Calculated properties

AgMgGaTe3 [Cm]
functional: DD-r2SCANH with spin-orbit coupling
excess of the least direct gap over the band gap by DD-r2SCANH: 0.00 eV

TlGaSe2 [I4/mcm]
functional: DD-r2SCANH with spin-orbit coupling
excess of the least direct gap over the band gap by DD-r2SCANH: 0.00 eV

dolomite-type MgSnB2O6
functional: DD-r2SCANH with spin-orbit coupling
excess of the least direct gap over the band gap by DD-r2SCANH: 0.09 eV

ZnHg2S3 [Cmc21]
functional: DD-r2SCANH with spin-orbit coupling
excess of the least direct gap over the band gap by DD-r2SCANH: 0.00 eV